compound; symmetry; functional; result
K2Se3Si; C2/m; r²SCAN; "volume of the unit cell 747.6 Å³; number of atoms in the cell 24; volume per atom 31.15 Å³"
C5Sc2Ti3; C2/m; GGA-PBE; cell volume (20 atoms) 222.0 Å³